Q: What does vdW-DF3-opt2 give for Ru2Si3 (ruthenium sesquisilicide) (space group Pbcn)?
A: The unit cell volume is 553.6 Å³ and the number of formula units Z is 8.

Q: What does DFT-r2SCAN give for Mo2N (space group R-3m)?
A: The unit cell volume (hexagonal axes, 9 atoms) is 107.6 Å³.

Q: What does DFT-PBEsol give for InScN2 (space group P3m1)?
A: The unit cell volume is 58.79 Å³ and the number of formula units Z is 1.

Task: estimate the DFT-r2SCAN result for Rb2Se2O5 (rubidium pyroselenite) (space group P1).
Answer: unit cell volume 191.4 Å³ and number of atoms in the cell 9

Task: estimate the DFT-HSE06 result for Y3N2 (space group P-3m1).
Answer: unit cell volume (5 atoms) 91.32 Å³ and volume per atom 18.26 Å³

Task: estimate the optPBE-vdW result for Nb2Mo5 (space group R-3m).
Answer: unit cell volume (hexagonal axes, 21 atoms) 346.3 Å³

Task: estimate the DFT (LDA) result for CuO2 (copper peroxide) (space group I4_1/amd).
Answer: unit cell volume (Z = 4) 124.3 Å³

Task: estimate the DFT-r2SCAN result for Ag2O3 (silver(III) oxide) (space group Fdd2).
Answer: unit cell volume 499.6 Å³ and number of atoms in the cell 40

Q: What does DFT-HSE06 give for MoAg8 (space group I4/mmm)?
A: The unit cell volume (18 atoms) is 324.6 Å³.

Q: What does DFT-r2SCAN give for MgAg3In3 (space group R-3)?
A: The unit cell volume (hexagonal axes) is 932.4 Å³ and the number of atoms in the cell is 42.

Q: What does DFT-r2SCAN give for ThAl2 (space group I4_1/amd)?
A: The unit cell volume is 283.1 Å³ and the number of formula units Z is 4.

Q: What does DFT-r2SCAN give for Ag4WO4 (space group F-43m)?
A: The unit cell volume (Z = 4) is 711.0 Å³ and the volume per atom is 19.75 Å³.

Task: estimate the r2SCAN+U result for CrVO3 (space group R3c).
Answer: unit cell volume (hexagonal axes) 297.6 Å³, number of atoms in the cell 30 and volume per atom 9.920 Å³

Q: What does SevenNet-0 (machine-learned potential) give for Sc2GaN3 (space group P-3m1)?
A: The unit cell volume (Z = 1) is 64.97 Å³.

Q: What does r2SCAN+rVV10 give for Ba6Bi3O2 (space group I4/mmm)?
A: The unit cell volume is 799.5 Å³, the number of formula units Z is 2 and the volume per atom is 36.34 Å³.

Q: What does r2SCAN+U+rVV10 give for KCoNpCl6 (space group P312)?
A: The unit cell volume (Z = 1) is 261.1 Å³.

Task: estimate the LAK result for Ru3Ni (space group Pmm2).
Answer: unit cell volume (4 atoms) 53.61 Å³ and volume per atom 13.40 Å³

Q: What does MACE-MPA-0 (machine-learned potential) give for NbMn4P2 (space group P4_2/mnm)?
A: The unit cell volume (14 atoms) is 165.7 Å³ and the volume per atom is 11.83 Å³.

Q: What does DFT-PBE give for Pd3Cu3Sn2 (space group R-3m)?
A: The unit cell volume (hexagonal axes) is 372.7 Å³ and the number of formula units Z is 3.

Task: estimate the DFT-PBEsol result for Ag2BiO4 (space group I41/a).
Answer: unit cell volume 367.6 Å³, number of formula units Z 4 and volume per atom 13.13 Å³

Q: What does PET-OMat-S (machine-learned potential) give for RuCo4Al2Si3 (space group Amm2)?
A: The unit cell volume (20 atoms) is 229.3 Å³.

Q: What does r2SCAN+D4 give for BiCl2F (space group Pnma)?
A: The unit cell volume is 358.9 Å³ and the number of atoms in the cell is 16.

Task: estimate the DFT-PBEsol result for Ca4Zn2Al (space group R-3m).
Answer: unit cell volume (hexagonal axes) 566.0 Å³, number of formula units Z 3 and volume per atom 26.95 Å³

Task: estimate the DFT-r2SCAN result for Y3Ni8Ag (space group R3m).
Answer: unit cell volume (hexagonal axes) 521.3 Å³ and number of formula units Z 3